Calculations on bismuth germanate [I-43d, no. 220] with r²SCAN shifted to the HSE06 gap with spin–orbit coupling yield a threshold energy for direct absorption of 10 per micrometer of 4.70 eV, an α_direct at λ = 589 nm of 0.00 per μm and an ideal solar cell efficiency for a 0.5 μm thick absorber with direct absorption only of 0.0 %.
Calculations on Na4Br3Cl [Pm-3m, no. 221] with r²SCAN+rVV10 shifted to the HSE06 gap yield a threshold energy for direct absorption of 10 per micrometer of 6.45 eV, an α_direct at λ = 589 nm of 0.00 per μm and an ideal solar cell efficiency for a 0.5 μm thick absorber with direct absorption only of 0.0 %.
With r²SCAN+rVV10 shifted to the HSE06 gap, we obtain for Fr2NaHoCl6 [Fm-3m, no. 225] a threshold energy for direct absorption of 10 per micrometer of 6.98 eV, an α_direct at λ = 589 nm of 0.00 per μm and an ideal solar cell efficiency for a 0.5 μm thick absorber with direct absorption only of 0.0 %.
Calculations on pyrochlore lutetium titanate with r²SCAN shifted to the HSE06 gap yield a threshold energy for direct absorption of 10 per micrometer of 4.69 eV, an α_direct at λ = 589 nm of 0.00 per μm and an ideal solar cell efficiency for a 0.5 μm thick absorber with direct absorption only of 0.0 %.
Calculations on Cs4PtAs2 [R-3m, no. 166] with r²SCAN+rVV10 shifted to the HSE06 gap yield a threshold energy for direct absorption of 10 per micrometer of 1.29 eV and an ideal solar cell efficiency for a 0.5 μm thick absorber with direct absorption only of 24.6 %.
Calculations on Fr3IrH6 [Fm-3m, no. 225] with r²SCAN shifted to the HSE06 gap with spin–orbit coupling yield a threshold energy for direct absorption of 10 per micrometer of 5.02 eV, an α_direct at λ = 589 nm of 0.00 per μm and an ideal solar cell efficiency for a 0.5 μm thick absorber with direct absorption only of 0.1 %.
With r²SCAN shifted to the HSE06 gap, we obtain for In3Sb5O12 [I-43m, no. 217] a threshold energy for direct absorption of 10 per micrometer of 3.95 eV, an α_direct at λ = 589 nm of 0.00 per μm and an ideal solar cell efficiency for a 0.5 μm thick absorber with direct absorption only of 0.9 %.
Calculations on tin tungstate [P213, no. 198] with r²SCAN shifted to the HSE06 gap yield a threshold energy for direct absorption of 10 per micrometer of 4.74 eV, an α_direct at λ = 589 nm of 0.00 per μm and an ideal solar cell efficiency for a 0.5 μm thick absorber with direct absorption only of 0.0 %.
With r²SCAN shifted to the HSE06 gap, we obtain for LiSrRhH6 [F-43m, no. 216] a threshold energy for direct absorption of 10 per micrometer of 5.21 eV, an α_direct at λ = 589 nm of 0.00 per μm and an ideal solar cell efficiency for a 0.5 μm thick absorber with direct absorption only of 0.0 %.
With r²SCAN shifted to the HSE06 gap with spin–orbit coupling, we obtain for HgThF6 [Fm-3m, no. 225] a threshold energy for direct absorption of 10 per micrometer of 6.08 eV, an α_direct at λ = 589 nm of 0.00 per μm and an ideal solar cell efficiency for a 0.5 μm thick absorber with direct absorption only of 0.0 %.
Calculations on Cs2KCuF6 [Fm-3m] with r²SCAN shifted to the HSE06 gap yield a threshold energy for direct absorption of 10 per micrometer of 4.35 eV, an α_direct at λ = 589 nm of 0.00 per μm and an ideal solar cell efficiency for a 0.5 μm thick absorber with direct absorption only of 0.0 %.
Calculations on Rb3SbS3 [P213, no. 198] with r²SCAN+rVV10 shifted to the HSE06 gap yield a threshold energy for direct absorption of 10 per micrometer of 3.67 eV, an α_direct at λ = 589 nm of 0.00 per μm and an ideal solar cell efficiency for a 0.5 μm thick absorber with direct absorption only of 0.6 %.
Calculations on Ag5F7 [P-1] with r²SCAN shifted to the HSE06 gap yield a threshold energy for direct absorption of 10 per micrometer of 0.82 eV and an ideal solar cell efficiency for a 0.5 μm thick absorber with direct absorption only of 25.1 %.
With r²SCAN+U shifted to the HSE06 gap, we obtain for Sr2NiTeO6 [Fm-3m, no. 225] a threshold energy for direct absorption of 10 per micrometer of 4.79 eV, an α_direct at λ = 589 nm of 0.00 per μm and an ideal solar cell efficiency for a 0.5 μm thick absorber with direct absorption only of 0.0 %.
Calculations on Tl6CdCl8 [Fm-3m, no. 225] with r²SCAN+rVV10 shifted to the HSE06 gap yield a threshold energy for direct absorption of 10 per micrometer of 4.25 eV, an α_direct at λ = 589 nm of 0.00 per μm and an ideal solar cell efficiency for a 0.5 μm thick absorber with direct absorption only of 1.9 %.
With r²SCAN shifted to the HSE06 gap, we obtain for ErTmF6 [Fm-3m, no. 225] a threshold energy for direct absorption of 10 per micrometer of 10.43 eV, an α_direct at λ = 589 nm of 0.00 per μm and an ideal solar cell efficiency for a 0.5 μm thick absorber with direct absorption only of 0.0 %.
With r²SCAN+rVV10 shifted to the HSE06 gap, we obtain for CsCuPaTe3 [Cmcm, no. 63] a threshold energy for direct absorption of 10 per micrometer of 3.01 eV, an α_direct at λ = 589 nm of 1.8 per μm and an ideal solar cell efficiency for a 0.5 μm thick absorber with direct absorption only of 17.3 %.
With r²SCAN+rVV10 shifted to the HSE06 gap, we obtain for Rb3CePu2S6 [C2/m, no. 12] a threshold energy for direct absorption of 10 per micrometer of 3.86 eV, an α_direct at λ = 589 nm of 0.00 per μm and an ideal solar cell efficiency for a 0.5 μm thick absorber with direct absorption only of 6.5 %.
Calculations on Ba4Cu3TiO9 [Pm-3n, no. 223] with r²SCAN shifted to the HSE06 gap yield a threshold energy for direct absorption of 10 per micrometer of 2.98 eV, an α_direct at λ = 589 nm of 0.00 per μm and an ideal solar cell efficiency for a 0.5 μm thick absorber with direct absorption only of 4.8 %.
Calculations on calcium gallium germanium garnet [Ia-3d, no. 230] with r²SCAN shifted to the HSE06 gap yield a threshold energy for direct absorption of 10 per micrometer of 5.99 eV, an α_direct at λ = 589 nm of 0.00 per μm and an ideal solar cell efficiency for a 0.5 μm thick absorber with direct absorption only of 0.0 %.
Calculations on vacancy-ordered double perovskite cesium hexachlorotechnetate with r²SCAN+rVV10 shifted to the HSE06 gap yield a threshold energy for direct absorption of 10 per micrometer of 3.57 eV, an α_direct at λ = 589 nm of 0.00 per μm and an ideal solar cell efficiency for a 0.5 μm thick absorber with direct absorption only of 0.8 %.
With r²SCAN shifted to the HSE06 gap, we obtain for PaON [F-43m, no. 216] a threshold energy for direct absorption of 10 per micrometer of 3.72 eV, an α_direct at λ = 589 nm of 0.00 per μm and an ideal solar cell efficiency for a 0.5 μm thick absorber with direct absorption only of 0.7 %.
Calculations on cesium zirconium chloride [Fm-3m, no. 225] with r²SCAN+rVV10 shifted to the HSE06 gap yield a threshold energy for direct absorption of 10 per micrometer of 5.21 eV, an α_direct at λ = 589 nm of 0.00 per μm and an ideal solar cell efficiency for a 0.5 μm thick absorber with direct absorption only of 0.0 %.
With r²SCAN+U shifted to the HSE06 gap, we obtain for cubic cesium manganese fluoride [Pm-3m, no. 221] a threshold energy for direct absorption of 10 per micrometer of 7.81 eV, an α_direct at λ = 589 nm of 0.00 per μm and an ideal solar cell efficiency for a 0.5 μm thick absorber with direct absorption only of 0.0 %.